Calculated properties

Formula & Symmetry & Functional & Remark & Result \\
\hline
RbTaWO$_{6}$ & Ima2, No. 46 & r²SCAN & - & ω$_{max}$ 975 cm^-1; zone-center wavenumber ν$_{LO}$ of the highest longitudinal mode 975 cm^-1; mean phonon frequency 348 cm^-1; Debye temperature from the mean lattice vibrational frequency 668 K; largest gap in the phonon spectrum 34 cm^-1; zero-point energy 64.7 meV atom⁻¹ \\
La$_{2}$AuO$_{4}$ & I4/mmm, No. 139 & r²SCAN & has imaginary modes; may be too low, without LO-TO splitting & ω$_{max}$ 585 cm^-1 \\
Mn$_{3}$PtS$_{8}$ & R$\bar{3}$m, No. 166 & r2SCAN+rVV10 & - & ω$_{max}$ 383 cm^-1; mean phonon frequency 245 cm^-1; Debye temperature from the mean lattice vibrational frequency 471 K; largest gap in the phonon spectrum 37 cm^-1; zero-point energy 45.6 meV atom⁻¹; isochoric specific heat capacity (298 K) 0.427 J/g·K \\
GdCr$_{3}$(BO$_{3}$)$_{4}$ & R32, No. 155 & r2SCAN+U & - & ω$_{max}$ 1427 cm^-1; zone-center wavenumber ν$_{LO}$ of the highest longitudinal mode 1423 cm^-1; mean phonon frequency 551 cm^-1; Debye temperature from the mean lattice vibrational frequency 1057 K; largest gap in the phonon spectrum 208 cm^-1; zero-point energy 102.5 meV atom⁻¹ \\